1. CoGa3 on InP(001): r²SCAN with HSE06 band edges (remark: this method failed its lab check) electron barrier 0.19 eV, hole barrier 1.15 eV
2. HgCdO2(11-1) (C2/m) covered by Pd(111) (Fm-3m), coincidence cell 2: r²SCAN+rVV10 with HSE06 band edges (remark: this method failed a lab check: a barrier's change between two metals on one substrate) electron barrier 0.281 eV, hole barrier 1.57 eV
3. substitutional Ge on the Si site at the PtSi(110)/Si(111) interface, areal density 1.3 × 10¹⁴ cm⁻²: HSE06 hybrid DFT (remark: an idealized interface; the same calculation in r2SCAN failed its lab check) electron barrier 0.55 eV, hole barrier 0.60 eV
4. ZnSe(110)/TaN interface: r²SCAN with HSE06 band edges (remark: this method failed a lab check: a barrier's change between two contacts on one III–V crystal; this method failed a lab check: a barrier's change between two nitrides or other such compounds on Si or Ge) electron barrier 1.37 eV, hole barrier 0.922 eV
5. RuAl(110)/Y2O3(110) stack: r²SCAN+rVV10 with HSE06 band edges electron barrier 2.40 eV
6. C49-TiSi2 on Si(111), with segregated Er: r²SCAN with HSE06 band edges (remark: this method failed its lab check; 4f levels left out) electron barrier 0.33 eV, hole barrier 0.79 eV
7. Pm-3m RuAl(100) on Pnma Mg2SiO4(100): r²SCAN+rVV10 with HSE06 band edges (remark: this method failed a lab check: a barrier's change between two metals on one substrate) electron barrier 2.95 eV, hole barrier 3.84 eV
8. ZnO(10-10) (P63mc) covered by MoP2(010) (Cmc21): r²SCAN+rVV10 with HSE06 band edges (remark: this method failed a lab check: a barrier's change between two metals on one substrate) electron barrier -0.23 eV, hole barrier 2.75 eV
9. I4/mmm Mn3Ga(001) on Pm-3m SrTiO3(100): r²SCAN+rVV10 with HSE06 band edges (remark: this method failed a lab check: a barrier's change between two metals on one substrate) electron barrier 0.39 eV, hole barrier 2.94 eV
10. LiF(100) (Fm-3m) covered by YZn(100) (Pm-3m): r²SCAN+rVV10 with HSE06 band edges (remark: this method failed a lab check: a barrier's change between two metals on one substrate) electron barrier 5.98 eV, hole barrier 5.87 eV
11. Ge2ON2(100) (Cmc21) covered by ZrTe5(021) (Cmcm): r²SCAN+rVV10 with HSE06 band edges (remark: this method failed a lab check: a barrier's change between two metals on one substrate) electron barrier 1.76 eV, hole barrier 2.69 eV
12. CoSi on Si(111), with segregated Ga: r²SCAN with HSE06 band edges (remark: this method failed its lab check) electron barrier 0.66 eV, hole barrier 0.46 eV
13. TiN(001)/In0.5Ga0.5As(001) interface with Zn substituted for Ga or In, areal density 1.44 × 10¹⁴ cm⁻²: r2SCAN meta-GGA (remark: the Fermi level reaches a band edge; an idealized interface; this method failed its lab check on Si and Ge) electron barrier 0.36 eV, hole barrier -0.07 eV
14. CoSi2 on CdTe(110): r²SCAN with HSE06 band edges (remark: this method failed a lab check: a barrier's change between two contacts on one III–V crystal; this method failed a lab check: a barrier's change between two nitrides or other such compounds on Si or Ge) electron barrier 0.22 eV, hole barrier 1.02 eV
15. Al(001)/AlF3(11−20) stack: r²SCAN+rVV10 with HSE06 band edges electron barrier 1.20 eV
16. Ba2Bi2O5(011) (P21/c) covered by WSi2(001) (I4/mmm): r²SCAN+rVV10 with HSE06 band edges (remark: this method failed a lab check: a barrier's change between two metals on one substrate) electron barrier 0.58 eV, hole barrier 2.15 eV
17. Ti5Si3 on BP(001): r²SCAN with HSE06 band edges (remark: this method failed a lab check: a barrier's change between two contacts on one III–V crystal; this method failed a lab check: a barrier's change between two nitrides or other such compounds on Si or Ge) electron barrier 0.86 eV, hole barrier 1.09 eV
18. AlGaN2(000-1)/Gd interface: r²SCAN with HSE06 band edges (remark: this method failed its lab check; 4f levels left out) electron barrier 1.07 eV, hole barrier 3.11 eV
19. Fm-3m HfN(100) on Fm-3m LiBr(100): r²SCAN+rVV10 with HSE06 band edges (remark: this method failed a lab check: a barrier's change between two metals on one substrate) electron barrier 1.17 eV, hole barrier 4.96 eV
20. Si(001)/Y5Si3 interface: r²SCAN with HSE06 band edges electron barrier 0.168 eV, hole barrier 0.951 eV
21. CdTe(110)/Be interface: r²SCAN with HSE06 band edges (remark: this method failed a lab check: a barrier's change between two contacts on one III–V crystal; this method failed a lab check: a barrier's change between two nitrides or other such compounds on Si or Ge) electron barrier 0.04 eV, hole barrier 1.20 eV
22. GaN(0001)/Fe3Pt interface: r²SCAN with HSE06 band edges (remark: this method failed its lab check) electron barrier 1.32 eV, hole barrier 1.83 eV
23. ScAl3 on N-terminated diamond(001): r²SCAN with HSE06 band edges (remark: this method failed its lab check) electron barrier 2.88 eV, hole barrier 2.42 eV
24. InAs(110)/PdCoO2 interface: r²SCAN with HSE06 band edges (remark: this method failed a lab check: a barrier's change between two contacts on one III–V crystal; this method failed a lab check: a barrier's change between two nitrides or other such compounds on Si or Ge) electron barrier -0.225 eV, hole barrier 0.474 eV